TiSiO4 (space group #65); DFT-r2SCAN; maximum first-shell O–neighbour separation r_max 1.997 Å
RbKC2O2 (space group #63), -3% uniaxial strain along [010]; DFT-HSE06; maximum first-shell O–neighbour separation r_max 1.294 Å; average lateral strain 0.501 %